Simulation summary

Formula  Space group  Method  Result
BaPt2Zn3  C2/m  r²SCAN  formation energy relative to the convex hull 37 meV atom⁻¹; cohesive energy E_c 3.60 eV per atom; electronic density of states at the Fermi level N(E_F) 0.35 per eV per atom; bare Sommerfeld coefficient 4.98 mJ/(mol K²); mass density 9.78 g/cm³; formation energy with SOC -0.602 eV per atom
orthorhombic Cu2 In1 Sc6  Immm  r²SCAN  formation energy relative to the convex hull 33 meV atom⁻¹; cohesive energy E_c 4.08 eV per atom; electronic density of states at the Fermi level N(E_F) 0.65 per eV per atom; bare Sommerfeld coefficient 13.77 mJ/(mol K²); mass density 4.45 g/cm³
rhombohedral Ce1 Cs2 F12 V3  R-3m  r2SCAN+U  formation energy relative to the convex hull 40 meV atom⁻¹; electronic density of states at the Fermi level N(E_F) 0.12 per eV per atom; bare Sommerfeld coefficient 5.0 mJ/(mol K²); mass density 4.26 g/cm³
trigonal Ba6 Pd2 Zn1  P-31m  r²SCAN  formation energy relative to the convex hull 43 meV atom⁻¹; cohesive energy E_c 2.75 eV per atom; electronic density of states at the Fermi level N(E_F) 0.49 per eV per atom; bare Sommerfeld coefficient 10.44 mJ/(mol K²); mass density 4.27 g/cm³
monoclinic Nb2 Se1 Te2  C2/m  r²SCAN  formation energy relative to the convex hull 30 meV atom⁻¹; cohesive energy E_c 4.68 eV per atom; electronic density of states at the Fermi level N(E_F) 0.32 per eV per atom; bare Sommerfeld coefficient 3.70 mJ/(mol K²); mass density 7.30 g/cm³; formation energy with SOC -0.685 eV per atom
orthorhombic B1 Ni1 Ta1  Cmcm  r²SCAN  formation energy relative to the convex hull 31 meV atom⁻¹; cohesive energy E_c 6.91 eV per atom; electronic density of states at the Fermi level N(E_F) 0.33 per eV per atom; bare Sommerfeld coefficient 2.37 mJ/(mol K²); mass density 12.63 g/cm³; formation energy with SOC -0.641 eV per atom
monoclinic Au2 Cu4 Pd3  C2/m  r²SCAN  formation energy relative to the convex hull 12 meV atom⁻¹; cohesive energy E_c 3.98 eV per atom; electronic density of states at the Fermi level N(E_F) 0.26 per eV per atom; bare Sommerfeld coefficient 5.49 mJ/(mol K²); mass density 12.74 g/cm³; formation energy with SOC -0.131 eV per atom
orthorhombic Ag7 Ca1 Ga5  Imm2  r²SCAN  formation energy relative to the convex hull 55 meV atom⁻¹; cohesive energy E_c 2.91 eV per atom; electronic density of states at the Fermi level N(E_F) 0.30 per eV per atom; bare Sommerfeld coefficient 9.2 mJ/(mol K²); mass density 8.21 g/cm³